Computed values

At the DFT-PBEsol level, Zn3S2Se (P6_3mc, hexagonal) (under an applied pressure of 2 GPa) shows a volume strain εV of -2.552 %.
At the DFT-r2SCAN level, ordered AlP0.8As0.2 (I-4, tetragonal) (under an applied pressure of 2 GPa) shows a volume strain εV of -2.150 %.
According to DFT-r2SCAN, BaMoSe3 (P63/mmc) (at 3 GPa) has a volume strain εV of -5.497 %.
According to DFT-r2SCAN, Ni2AuIn2 (P3m1, trigonal) (under an applied pressure of 8 GPa) has a volume strain εV of -5.451 %.
At the DFT-r2SCAN level, TaMoN (P4/nmm) (at 6 GPa) shows a volume strain εV of -1.792 %.